Calculated properties

Sc4BCl6 (Pbam, no. 55) by r2SCAN -> phonon entropy S_ph(50 K) 20 J/(mol K), phonon entropy S_ph(100 K) 81 J/(mol K), phonon entropy S_ph(200 K) 207 J/(mol K), phonon entropy S_ph(298 K) 299 J/(mol K), phonon entropy S_ph(600 K) 480 J/(mol K), phonon entropy S_ph(1000 K) 617 J/(mol K)
Bi4Ti3O12 (Cc, no. 9) by r2SCAN -> phonon entropy S_ph(50 K) 53 J/(mol K), phonon entropy S_ph(100 K) 141 J/(mol K), phonon entropy S_ph(200 K) 310 J/(mol K), phonon entropy S_ph(298 K) 448 J/(mol K), phonon entropy S_ph(600 K) 741 J/(mol K), phonon entropy S_ph(1000 K) 973 J/(mol K)
LaOSe (Cmce, no. 64) by r2SCAN -> phonon entropy S_ph(50 K) 11.1 J/(mol K), phonon entropy S_ph(100 K) 33.0 J/(mol K), phonon entropy S_ph(200 K) 69.6 J/(mol K), phonon entropy S_ph(298 K) 95.4 J/(mol K), phonon entropy S_ph(600 K) 145.2 J/(mol K), phonon entropy S_ph(1000 K) 182.7 J/(mol K)
Ba2Cu2GaF12 (P-1, no. 2) by r2SCAN -> phonon entropy S_ph(50 K) 39 J/(mol K), phonon entropy S_ph(100 K) 129 J/(mol K), phonon entropy S_ph(200 K) 306 J/(mol K), phonon entropy S_ph(298 K) 442 J/(mol K), phonon entropy S_ph(600 K) 716 J/(mol K), phonon entropy S_ph(1000 K) 926 J/(mol K)
GeSb2Se4 (R3m) by r2SCAN+rVV10 -> phonon entropy S_ph(50 K) 51.1 J/(mol K), phonon entropy S_ph(100 K) 130.9 J/(mol K), phonon entropy S_ph(200 K) 237.3 J/(mol K), phonon entropy S_ph(298 K) 304.5 J/(mol K), phonon entropy S_ph(600 K) 424.9 J/(mol K), phonon entropy S_ph(1000 K) 513.1 J/(mol K)
ZnTaNbO6 (P2_12_12, no. 18) by r2SCAN -> phonon entropy S_ph(50 K) 9.9 J/(mol K), phonon entropy S_ph(100 K) 40.5 J/(mol K), phonon entropy S_ph(200 K) 110.7 J/(mol K), phonon entropy S_ph(298 K) 171.0 J/(mol K), phonon entropy S_ph(600 K) 304.2 J/(mol K), phonon entropy S_ph(1000 K) 413.1 J/(mol K)
NiGa2GeO6 (C2/c, no. 15) by r2SCAN+U -> phonon entropy S_ph(50 K) 6 J/(mol K), phonon entropy S_ph(100 K) 32 J/(mol K), phonon entropy S_ph(200 K) 100 J/(mol K), phonon entropy S_ph(298 K) 164 J/(mol K), phonon entropy S_ph(600 K) 309 J/(mol K), phonon entropy S_ph(1000 K) 429 J/(mol K)
MgZnS2 (Pna21) by r2SCAN -> phonon entropy S_ph(50 K) 9.6 J/(mol K), phonon entropy S_ph(100 K) 32.4 J/(mol K), phonon entropy S_ph(200 K) 76.0 J/(mol K), phonon entropy S_ph(298 K) 109.6 J/(mol K), phonon entropy S_ph(600 K) 175.2 J/(mol K), phonon entropy S_ph(1000 K) 225.2 J/(mol K)
CaBe2As2 (P-3m1) by r2SCAN -> phonon entropy S_ph(50 K) 7.0 J/(mol K), phonon entropy S_ph(100 K) 31.0 J/(mol K), phonon entropy S_ph(200 K) 81.0 J/(mol K), phonon entropy S_ph(298 K) 121.0 J/(mol K), phonon entropy S_ph(600 K) 201.0 J/(mol K), phonon entropy S_ph(1000 K) 263.0 J/(mol K)
BaPd5 (P6/mmm, no. 191) by r2SCAN -> phonon entropy S_ph(50 K) 39.0 J/(mol K), phonon entropy S_ph(100 K) 103.8 J/(mol K), phonon entropy S_ph(200 K) 193.8 J/(mol K), phonon entropy S_ph(298 K) 250.8 J/(mol K), phonon entropy S_ph(600 K) 353.4 J/(mol K), phonon entropy S_ph(1000 K) 429.6 J/(mol K)
Ga4AlSb5 (R3m, no. 160) by r2SCAN+rVV10 -> phonon entropy S_ph(50 K) 58 J/(mol K), phonon entropy S_ph(100 K) 145 J/(mol K), phonon entropy S_ph(200 K) 279 J/(mol K), phonon entropy S_ph(298 K) 370 J/(mol K), phonon entropy S_ph(600 K) 539 J/(mol K), phonon entropy S_ph(1000 K) 665 J/(mol K)
K2GeSe3 (P-1, no. 2) by r2SCAN+rVV10 -> phonon entropy S_ph(50 K) 46.2 J/(mol K), phonon entropy S_ph(100 K) 109.2 J/(mol K), phonon entropy S_ph(200 K) 196.2 J/(mol K), phonon entropy S_ph(298 K) 252.6 J/(mol K), phonon entropy S_ph(600 K) 354.6 J/(mol K), phonon entropy S_ph(1000 K) 430.8 J/(mol K)